First-principles data

When Mg3ZnSi2O8 [R-3m] is calculated with r²SCAN+D3(BJ), the m_h* (harmonic average over directions) is 1.405 m₀.

When rhombohedral KBiSSe [R3m] is calculated with LDA (remark: doubtful), the m_h* (harmonic average over directions) is 1.678 m₀.

We ran rSCAN on orthorhombic InGa3PSb3 [Amm2] (remark: doubtful: the gap is so narrow that the bands may be inverted) and found that its m_h* (harmonic average over directions) is 0.068 m₀.

We ran r²SCAN+rVV10 on triclinic C6Al2Cl10N2S4 [P-1] (under an applied pressure of 1.5 GPa) and found that its m_h* (harmonic average over directions) is 3.150 m₀.